DFT results

[RPA@r2SCAN] palladium(II) selenide (#194): ΔE relative to R-3m = -65.24 meV/atom